Calculated properties

ZrRh (space group Cmcm)
functional: DFT (r2SCAN)
cell volume (8 atoms): 144.2 Å³

In4B3P7 (space group Cm)
functional: DFT (PBE)
volume of the conventional unit cell: 532.4 Å³
number of atoms in the cell: 28

perovskite YRuO₃
functional: DFT (PBEsol)
unit cell volume (Z = 4): 223.3 Å³

fluorite-type Al2Cu (space group Fm-3m)
functional: DFT (PBEsol)
cell volume (12 atoms): 188.7 Å³

tetragonal Co-Al compound CoAl₄ (space group I4/m)
functional: EAM (force field)
volume of the conventional unit cell: 154.5 Å³
number of atoms in the cell: 10
volume per atom: 15.45 Å³

orthorhombic ordered Mg₀.₅Zn₀.₅O (space group Imma)
functional: rigid-ion Morse (force field)
cell volume (32 atoms): 297.2 Å³

tetragonal As1 Ga1 N4 Zn2 (space group I4̄2m)
functional: DFT (r2SCAN)
volume of the conventional unit cell: 181.4 Å³
number of formula units Z: 2

tetragonal TaNb₅InSb (tantalum niobium indium antimonide) (space group P4mm)
functional: DFT (r2SCAN)
volume of the conventional unit cell: 150.8 Å³
number of formula units Z: 1
volume per atom: 18.85 Å³

ZnWO4 (space group P2/c)
functional: DFT (r2SCAN)
unit cell volume: 132.4 Å³
number of atoms in the cell: 12
volume per atom: 11.03 Å³

monoclinic HfMoO₅ (hafnium molybdenum oxide) (space group Pm)
functional: DFT-LDA
unit cell volume (Z = 2): 172.5 Å³
volume per atom: 12.32 Å³

hexagonal Co₃GaGe₂ (cobalt gallium germanide) (space group P6/mmm)
functional: DFT (r2SCAN)
cell volume (Z = 1): 82.38 Å³

trigonal Se1 Ta1 Te3 Zr1 (space group P3m1)
functional: rev-vdW-DF2
unit cell volume: 161.9 Å³
number of atoms in the cell: 6

orthorhombic La-Rh compound LaRh (space group Cmcm)
functional: DFT (PBEsol)
volume of the conventional unit cell (8 atoms): 181.0 Å³

orthorhombic ZrTa₂B₄ (zirconium tantalum boride) (space group Immm)
functional: DFT (r2SCAN)
volume of the conventional unit cell: 151.1 Å³
number of formula units Z: 2

rhombohedral Sc-Zr-Rh compound Sc₂Zr₂Rh₃ (space group R3̄m)
functional: DFT (r2SCAN)
cell volume V (hexagonal axes): 403.0 Å³
number of formula units Z: 3
volume per atom: 19.19 Å³

monoclinic Al4 As5 In8 P6 Sb1 (space group Cm)
functional: PET-OMat-S (machine-learned potential)
unit cell volume (Z = 2): 1268 Å³

LiHoW2O8 (space group P2/c)
functional: DFT (r2SCAN)
unit cell volume (24 atoms): 289.2 Å³

rhombohedral CrN (chromium nitride) (space group R3̄m)
functional: DFT (r2SCAN)
volume of the unit cell (hexagonal axes, Z = 18): 321.1 Å³

monoclinic F6 H2 Na1 O6 P3 (space group Cc)
functional: r2SCAN+rVV10
conventional cell volume (72 atoms): 1014 Å³
volume per atom: 14.09 Å³

Ta2Se (space group P4/nmm)
functional: optB86b-vdW
unit-cell volume: 113.4 Å³
number of formula units Z: 2
volume per atom: 18.90 Å³

tetragonal ordered In₀.₇₅Ga₀.₂₅Sb (space group P4̄m2)
functional: PET-OMAD-S (machine-learned potential)
unit cell volume (8 atoms): 264.2 Å³

zincblende HgSe
functional: DFT (r2SCAN)
cell volume (Z = 4): 237.5 Å³
volume per atom: 29.69 Å³

orthorhombic ReBiO₄ (rhenium bismuth oxide) (space group Cmcm)
functional: DFT-LDA
conventional cell volume: 313.4 Å³
number of atoms in the cell: 24

rhombohedral Al1 Ga1 In1 O6 Sc1 (space group R3)
functional: MACE-MPA-0 (machine-learned potential)
volume of the unit cell (hexagonal axes, 30 atoms): 327.2 Å³

hexagonal Ba2 Bi1 Li2 P1 (space group P6̄m2)
functional: DFT (r2SCAN)
unit cell volume: 176.8 Å³
number of atoms in the cell: 6

stannite-type Cu₂MgSnSe₄
functional: r2SCAN+rVV10
unit cell volume: 378.9 Å³
number of formula units Z: 2

tetragonal CaSr₃S₄ (calcium strontium sulfide) (space group P4/mmm)
functional: hybrid DFT (HSE06)
cell volume V: 211.7 Å³
number of formula units Z: 1

tetragonal As1 B5 N2 P2 (space group I4̄m2)
functional: GFN1-xTB (tight binding)
volume of the unit cell: 194.9 Å³
number of atoms in the cell: 20

tetragonal SrLiZnAs₂ (strontium lithium zinc arsenide) (space group I4̄m2)
functional: DFT (r2SCAN)
volume of the unit cell (10 atoms): 207.5 Å³

orthorhombic MoZr₂TiN₄ (molybdenum zirconium titanium nitride) (space group Pmm2)
functional: DFT (PBEsol)
conventional cell volume (8 atoms): 85.47 Å³

rutile GeO₂
functional: PET-OMat-S+D3(BJ) (machine-learned potential)
volume of the unit cell: 57.55 Å³
number of formula units Z: 2

BaAgPO4 (space group P-421m)
functional: DFT (PBEsol)
unit cell volume (14 atoms): 252.0 Å³